crystal & symmetry & method & result \\
\hline
CaCoIr2Ga4 & R-3m & r²SCAN & quadrupole coupling size (Co) 4.67 MHz; highest NQR line (Co) 0.951 MHz \\
Y5AlS4 & I4/m & r²SCAN & quadrupole coupling size (S) 1.32 MHz; highest NQR line (S) 0.731 MHz \\
NbNiRhPt & I-4m2 & r²SCAN & quadrupole coupling size (Ni) 19.2 MHz; highest NQR line (Ni) 9.59 MHz; field gradient Vzz (Rh) 3.23 ×10²¹ V/m²; field gradient's asymmetry (Rh) 0.00 \\
LaNbRu & P4/nmm & r²SCAN & quadrupole coupling size (Nb) 57.1 MHz; highest NQR line (Nb) 9.51 MHz; field gradient Vzz (Ru) 2.33 ×10²¹ V/m²; field gradient's asymmetry (Ru) 0.00; quadrupole coupling size (Ru) 25.9 MHz; highest NQR line (Ru) 7.77 MHz \\
SrNiSi2 & R-3m & r²SCAN & quadrupole coupling size (Ni) 4.63 MHz; highest NQR line (Ni) 2.31 MHz \\
Sc2ZrF11 & Ibam & r²SCAN & quadrupole coupling size (Zr) 28.6 MHz; highest NQR line (Zr) 8.27 MHz \\
Sc2HfSe4 & C2/m & r²SCAN & quadrupole coupling size (Hf) 1592 MHz; highest NQR line (Hf) 329 MHz \\
CaCuP & P63/mmc & r²SCAN & quadrupole coupling size (Cu) 62.5 MHz; highest NQR line (Cu) 31.3 MHz; field gradient Vzz (P) -0.87 ×10²¹ V/m²; field gradient's asymmetry (P) 0.00 \\
CoSbTe3 & Pnma & r2SCAN+rVV10 & quadrupole coupling size (Sb) 196 MHz; highest NQR line (Sb) 56.9 MHz \\
CoZnAs & P4/nmm & r²SCAN & quadrupole coupling size (Zn) 12.0 MHz; highest NQR line (Zn) 3.61 MHz; field gradient Vzz (As) -8.92 ×10²¹ V/m²; field gradient's asymmetry (As) 0.00; quadrupole coupling size (As) 67.1 MHz; highest NQR line (As) 33.5 MHz \\
YNiCuAl & R3m & r²SCAN & quadrupole coupling size (Al) 14.0 MHz; highest NQR line (Al) 4.20 MHz \\
HfTaGa & Fmmm & r²SCAN & quadrupole coupling size (Ta) 356 MHz; highest NQR line (Ta) 74.9 MHz; field gradient Vzz (Ga) 6.53 ×10²¹ V/m²; field gradient's asymmetry (Ga) 0.08; quadrupole coupling size (Ga) 27.0 MHz; highest NQR line (Ga) 13.5 MHz \\
Y8MgS4 & I4/m & r2SCAN+rVV10 & quadrupole coupling size (S) 1.12 MHz; highest NQR line (S) 0.563 MHz \\
ScZnAl2 & P4/mmm & r²SCAN & quadrupole coupling size (Zn) 7.00 MHz; highest NQR line (Zn) 2.10 MHz; field gradient Vzz (Al) 1.90 ×10²¹ V/m²; field gradient's asymmetry (Al) 0.29; quadrupole coupling size (Al) 6.72 MHz; highest NQR line (Al) 1.98 MHz \\
RbCaSbBr6 & P312 & r2SCAN+rVV10 & quadrupole coupling size (Ca) 0.174 MHz; highest NQR line (Ca) 0.037 MHz; field gradient Vzz (Sb) -0.47 ×10²¹ V/m²; field gradient's asymmetry (Sb) 0.00; quadrupole coupling size (Sb) 6.23 MHz; highest NQR line (Sb) 1.87 MHz \\
MnCo2NiGa4 & R-3m & r²SCAN & quadrupole coupling size (Co) 6.52 MHz; highest NQR line (Co) 1.40 MHz; field gradient Vzz (Ni) 0.45 ×10²¹ V/m²; field gradient's asymmetry (Ni) 0.00; quadrupole coupling size (Ni) 1.77 MHz; highest NQR line (Ni) 0.887 MHz \\